Q: What does AM05 give for ZrSnS4 (I-4)?
A: The E_form is -0.7 eV atom⁻¹.

Task: estimate the r²SCAN+rVV10 result for CsAgCl₂ (Cmcm).
Answer: E_form -1.5 eV atom⁻¹

Q: What does r2SCAN give for Sc₂VH₆ (Immm)?
A: The E_form is -0.6 eV atom⁻¹.

Q: What does LDA give for Ti₄PtZn (C2/m)?
A: The E_form is -0.5 eV atom⁻¹.

As measured, SiO2 (P42/mnm) has a formation enthalpy of -874.4 kJ/mol (stishovite, 298 K).
Task: estimate the HSEsol result for stishovite (SiO2) (P42/mnm).
Answer: E_form -2.9 eV atom⁻¹

Q: What does r2SCAN give for Ru₂ZnB₂ (Cmmm)?
A: The E_form is -0.2 eV atom⁻¹.

Task: estimate the r²SCAN+D4 result for PNH3Cl3 (P21/m).
Answer: E_form -0.6 eV atom⁻¹

Task: estimate the r²SCAN+rVV10 result for BaCrUO7 (Cmcm).
Answer: E_form -2.7 eV atom⁻¹